At the r2SCAN with spin-orbit coupling level, Hg₄Cd₄PoTe₇ (#216) shows an E_inv (r2SCAN, negative for inverted bands) of -0.24 eV.